First-principles data

- ORbTl in C2/m, (31-1) slab: r2SCAN+rVV10 surface semilocal ionisation energy 3.37 eV, surface semilocal electron affinity 1.83 eV
- GaIMgO6 in P42nm, (110) slab: r2SCAN+rVV10 surface semilocal ionisation energy 8.62 eV, surface semilocal electron affinity 6.77 eV
- Al4CdSSb4 in I-4, (312) slab: r2SCAN+rVV10 surface semilocal ionisation energy 5.15 eV, surface semilocal electron affinity 3.72 eV